r2SCAN meta-GGA run on Li2CaZrSe4 (space group P2/m) finished: shortest Zr–Se distance = 2.68 Å, shortest Li–Se distance = 2.72 Å, shortest Ca–Se distance = 2.88 Å
rev-vdW-DF2 run on Pb2CdO2Cl2 (space group C2/m), sheet, 2 layers finished: cleavage energy Ecl = 0.35 J m⁻²
r²SCAN+rVV10 run on LaSn3(110) [Pm-3m]/IrP3(110) [Im-3] (remark: this method failed a lab check: work of separation) finished: work of separation = 2.22 J m⁻²
HSE06 hybrid DFT run on NaAlSe2 (space group I-42d), +1.6% uniaxial strain along [110] finished: average electron effective mass = 0.23 mₑ
r2SCAN meta-GGA run on TiTaCo2 (space group P4/mmm) finished: reflectivity at 450 nm = 50 %, reflectivity at 550 nm = 48 %, reflectivity at 633 nm = 48 %, reflectivity at 650 nm = 48 %
r²SCAN+D3(BJ) run on SbTeBr (space group P3m1) finished: atomic volume = 33.2 Å³/atom
r2SCAN meta-GGA run on Ca6VO8 (space group Fm-3m) finished: calculated band-gap energy = 0.81 eV
PET-OMat-S (machine-learned potential) run on monoclinic La6As2Se3S (space group C2) finished: bulk modulus B0 = 67 GPa